Computed values

## tetragonal MgGa2GeN4 (I-42m), Mg antisite on the Ga site
DD-RSH-CAM results
remark: further charges may be stable
(1−/0) acceptor level above the valence band: 0.89 eV
(1−/0) acceptor level below the conduction band: 3.06 eV

## orthorhombic Cd3TeS2 (Fdd2), F-on-Te substitution
r²SCAN+rVV10 with HSE06 band edges results
(1−/1+) transition level above the valence band: 1.51 eV
(1−/1+) transition level below the conduction band: 0.16 eV

## monoclinic MgGa4O7 (C2/c), Mg-site vacancy
r²SCAN with HSE06 band edges results
remark: further charges may be stable
(2−/1−) double acceptor level above the valence band: 2.07 eV
(2−/1−) double acceptor level below the conduction band: 2.44 eV

## zinc-blende CdS, Y-on-Cd substitution
HSE06 hybrid DFT results
remark: further charges may be stable
(0/1+) donor level above the valence band: 2.08 eV
(0/1+) donor level below the conduction band: 0.03 eV

## tetragonal MgSnN2 (I-42d), Mg antisite on the Sn site
DD-RSH-CAM results
remark: further charges may be stable
(1−/0) acceptor level above the valence band: 1.09 eV
(1−/0) acceptor level below the conduction band: 1.48 eV
(2−/1−) double acceptor level above the valence band: 1.76 eV
(2−/1−) double acceptor level below the conduction band: 0.81 eV

## luzonite-type In3GaAs4 (P-43m), C on As's site
r²SCAN+rVV10 with HSE06 band edges results
(1−/0) acceptor level above the valence band: 0.03 eV
(1−/0) acceptor level below the conduction band: 0.55 eV

## Hg2As3Br (C2/c), interstitial H
r²SCAN+rVV10 with HSE06 band edges results
(1−/1+) transition level above the valence band: 1.26 eV
(1−/1+) transition level below the conduction band: 0.20 eV

## Bi3In5S12 (C2/m), F on S's site, site 4i at 0.19 0 0.35
HSE06 hybrid DFT results
(0/1+) donor level above the valence band: 2.09 eV
(0/1+) donor level below the conduction band: 0.00 eV